With HSEsol, we obtain for W3GaC2 (P63/mmc) (-2.4% biaxial strain in the (0001) plane) a density of states within about 0.4 eV of the Fermi energy of 0.520 states/eV per atom.
Calculations on a Nb substitutional on vanadium ($\mathrm{Nb_{V}}$) (12-fold site) in V$_5$Sb$_4$ (I4/m) (1 of 15 replaced) with PBEsol yield a density of states within about 0.4 eV of the Fermi energy of 0.699 states/eV per atom.
Calculations on a neutral Ni monovacancy ($\mathrm{V_{Ni}}$) in AlCuNiNb (F$\bar{4}$3m) (cell size N$_{atoms}$ = 32) with HSE06 yield a density of states within about 0.4 eV of the Fermi energy of 0.364 states/eV per atom.
Calculations on a C substitutional on N ($\mathrm{C_{N}}$) in AuTi$_3$N (Cmcm) (1 of 6 replaced) with r2SCAN yield a density of states within about 0.4 eV of the Fermi energy of 0.704 states/eV per atom.
With HSE06, we obtain for a neutral Au monovacancy ($\mathrm{V_{Au}}$) in AuRh$_4$Ti$_3$ (R$\bar{3}$m) (cell size N$_{atoms}$ = 32) a density of states within about 0.4 eV of the Fermi energy of 0.432 states/eV per atom.
Calculations on MAX-phase GaTi$_2$C with MVS yield a density of states within about 0.4 eV of the Fermi energy of 0.351 states/eV per atom.
Calculations on PbScBa$_6$O$_2$ (P4/mmm) (P4/mmm atomic arrangement with 67% mixed pairs) with r2SCAN yield a density of states within about 0.4 eV of the Fermi energy of 0.895 states/eV per atom and an energy relative to the Fm$\bar{3}$m ordering of -17.09 meV per atom.
With AM05, we obtain for a Co substitutional on Fe ($\mathrm{Co_{Fe}}$) in FeSc$_3$Si$_3$ (C2/m) (1 of 6 replaced) a density of states within about 0.4 eV of the Fermi energy of 0.649 states/eV per atom.
Calculations on ordered Cu$_2$Si$_{0.5}$Ge$_{0.5}$Te$_3$ (Cm) (-2.4% (100) biaxial strain) with PBEsol yield a density of states within about 0.4 eV of the Fermi energy of 0.234 states/eV per atom, an energy relative to the unstrained structure of 10.84 meV per atom and a mean in-plane stress (negative in compression) of -2.831 GPa.
With PBEsol, we obtain for a Pd substitutional on Ta ($\mathrm{Pd_{Ta}}$) in D022 tantalum trialuminide (1 of 9 replaced) a density of states within about 0.4 eV of the Fermi energy of 0.228 states/eV per atom.
Calculations on TiAuCu2 (Fm-3m) with PBEsol yield a density of states within about 0.4 eV of the Fermi energy of 0.612 states/eV per atom, a G$_{VRH}$ of 49.87 GPa, a Hill-averaged Young's modulus of 136.4 GPa, a highest zone-center phonon frequency of the computed cell of 247.6 cm⁻¹ and a polycrystalline Poisson's ratio ν (Hill average) of 0.368.
With PBEsol+D3, we obtain for AlAg$_3$S$_4$ (Pmm2) a density of states within about 0.4 eV of the Fermi energy of 0.633 states/eV per atom.
With r2SCAN, we obtain for a neutral Pt monovacancy ($\mathrm{V_{Pt}}$) in Ni$_5$Pt$_2$Fe$_2$Mn (C2/m) (cell size N$_{atoms}$ = 30) a density of states within about 0.4 eV of the Fermi energy of 0.571 states/eV per atom, a spin polarization ratio near the Fermi energy of -46.90 %, a total magnetization of the cell of 43.26 μ_B and a highest spin moment of any atom of 3.748 μ_B.
Calculations on PtCoLa (Imma) with r2SCAN yield a density of states within about 0.4 eV of the Fermi energy of 0.723 states/eV per atom, a spin polarization ratio near the Fermi energy of -24.98 % and a highest spin moment of any atom of 1.532 μ_B.
Calculations on an Al substitutional on Sn ($\mathrm{Al_{Sn}}$) in BiSn$_2$Pd$_9$ (P4/mmm) (1 of 4 replaced) with AM05 (remark: doubtful: the average over energy may be far from the value at the Fermi level itself, and can even change the other way) yield a density of states within about 0.4 eV of the Fermi energy of 0.327 states/eV per atom.
Calculations on a Pt substitutional on Ir ($\mathrm{Pt_{Ir}}$) in IrLaSr (P2$_1$/m) (1 of 8 replaced) with HSE06 yield a density of states within about 0.4 eV of the Fermi energy of 0.452 states/eV per atom.
Calculations on AlGa$_7$N$_5$As$_3$ (P3m1) (-3% (0001) biaxial strain) with LDA yield a density of states within about 0.4 eV of the Fermi energy of 0.115 states/eV per atom.
With PBEsol, we obtain for Cu$_8$AuPd$_5$ (Amm2) (at a pressure of 10 GPa) a density of states within about 0.4 eV of the Fermi energy of 0.421 states/eV per atom.
With r2SCAN, we obtain for Ti6O (P-31c) (+1.2% biaxial strain in the (10-10) plane) a density of states within about 0.4 eV of the Fermi energy of 0.768 states/eV per atom, an energy relative to the unstrained structure of 1.737 meV per atom and a mean in-plane stress (negative in compression) of 2.059 GPa.
With LDA, we obtain for Cu$_2$Co$_5$ (P3m1) a density of states within about 0.4 eV of the Fermi energy of 0.990 states/eV per atom, a spin polarization ratio near the Fermi energy of -36.81 % and a highest spin moment of any atom of 1.534 μ_B.
With PBEsol, we obtain for Zr3Co4Ge4 (Immm) a density of states within about 0.4 eV of the Fermi energy of 0.744 states/eV per atom.
With OFR2, we obtain for neutral Ti on the vanadium site ($\mathrm{Ti_{V}}$) in VTi$_2$B$_2$ (P4/mbm) (cell size N$_{atoms}$ = 30) a density of states within about 0.4 eV of the Fermi energy of 0.888 states/eV per atom.
Calculations on CoRhW$_2$ (I4/mmm) with SOGGA yield a density of states within about 0.4 eV of the Fermi energy of 0.618 states/eV per atom.
Calculations on a neutral Pd monovacancy ($\mathrm{V_{Pd}}$) in Ni$_9$PdPt$_2$ (P4/mmm) (cell size N$_{atoms}$ = 48) with r2SCAN yield a density of states within about 0.4 eV of the Fermi energy of 1.075 states/eV per atom, a spin polarization ratio near the Fermi energy of -71.35 %, a total magnetization of the cell of 32.9 μ_B and a highest spin moment of any atom of 0.879 μ_B.